DFT results

PbF4 (lead tetrafluoride) (space group I4_1/a); r²SCAN; unit cell volume: 262.4 Å³; number of atoms in the cell: 20
chalcopyrite silver indium selenide (space group I-42d); r²SCAN; unit cell volume (16 atoms): 449.1 Å³
zinc-blende ZnTe; PET-MAD-S 1.6 (machine-learned potential); unit cell volume: 228.2 Å³; number of formula units Z: 4
Al3P2As (space group P3m1); GGA-PBEsol; unit cell volume (Z = 1): 127.5 Å³; volume per atom: 21.25 Å³
Hf10PdPt (space group C2/m); HSE; unit cell volume (24 atoms): 506.3 Å³; volume per atom: 21.10 Å³
CaZnO2 (space group R-3m); vdW-DF3-opt1; unit cell volume (hexagonal axes, 12 atoms): 187.8 Å³; volume per atom: 15.65 Å³
Ag(HF2)2F2 (space group C2/m); r²SCAN+rVV10; unit cell volume: 203.0 Å³; number of atoms in the cell: 18
Pt8Al (space group I4/mmm); r²SCAN; unit cell volume: 270.5 Å³; number of formula units Z: 2; volume per atom: 15.03 Å³
Li3YN2 (space group Ia-3); HSE; unit cell volume (96 atoms): 1128 Å³
CuGaCl4 (space group I-4); vdW-DF (remark: doubtful: it relaxed to a cell whose proportions differ from the given one's by over 8%); unit cell volume: 324.9 Å³; number of formula units Z: 2
zinc-blende silicon carbide; PET-OMAD-S (machine-learned potential); unit cell volume: 82.77 Å³; number of formula units Z: 4
In2BAlSb4 (space group P-4m2); MACE-MPA-0 (machine-learned potential); unit cell volume (Z = 1): 237.5 Å³
Cu5Co3 (space group P-6m2); r²SCAN; unit cell volume (Z = 1): 99.49 Å³
In3AsSe3 (space group R3m); r²SCAN+rVV10; unit cell volume (hexagonal axes, 21 atoms): 598.5 Å³
La3Cu9In2 (space group Immm); r²SCAN; unit cell volume (Z = 2): 513.5 Å³
Ti2Mo (space group P-3m1); r²SCAN; unit cell volume: 48.78 Å³; number of formula units Z: 1
MgHf3C (space group Pm-3m); PET-MAD-S 1.6 (machine-learned potential); unit cell volume (Z = 1): 92.51 Å³
Sc3In2N5 (space group C2/m); GGA-PBE; unit cell volume: 243.0 Å³; number of formula units Z: 2
Y2Pd9Ag (space group P4/mmm); r²SCAN; unit cell volume: 199.7 Å³; number of atoms in the cell: 12; volume per atom: 16.64 Å³
TiB2 (titanium diboride) (space group I4_1/amd); r²SCAN; unit cell volume: 101.4 Å³; number of formula units Z: 4
ordered Sc0.25In0.25Al0.5N (space group I-4); GGA-PBE; unit cell volume (16 atoms): 204.3 Å³
MgGa2SnN4 (space group Pmm2); HSE; unit cell volume (8 atoms): 100.8 Å³; volume per atom: 12.61 Å³
Pb5Al3F19 (space group I4cm); r²SCAN; unit cell volume: 1483 Å³; number of atoms in the cell: 108; volume per atom: 13.73 Å³
MnPt5Ni6 (space group P4/mmm); MACE-MPA-0 (machine-learned potential); unit cell volume (12 atoms): 158.8 Å³
FrBiCl14 (space group P1); r²SCAN+rVV10; unit cell volume (16 atoms): 541.9 Å³; volume per atom: 33.87 Å³
KLu2Zn4Ge2 (space group P-3m1); r²SCAN; unit cell volume: 193.0 Å³; number of atoms in the cell: 9
Pt2Cu5Ge (space group Pbam); r²SCAN; unit cell volume: 206.3 Å³; number of formula units Z: 2
GeSi3C3Sn (space group P3m1); PET-OMAD-S (machine-learned potential); unit cell volume: 111.2 Å³; number of atoms in the cell: 8
Fe5Co3 (space group Cmmm); GGA-PBE; unit cell volume: 183.7 Å³; number of formula units Z: 2; volume per atom: 11.48 Å³
Zr3N2 (space group R-3c); MACE-MPA-0 (machine-learned potential); unit cell volume (hexagonal axes): 437.3 Å³; number of formula units Z: 6
rutile hafnium oxide (space group P4_2/mnm); HSE; unit cell volume: 75.48 Å³; number of formula units Z: 2
SrPbTe2 (space group R-3m); MACE-MPA-0 (machine-learned potential); unit cell volume (hexagonal axes): 443.5 Å³; number of formula units Z: 3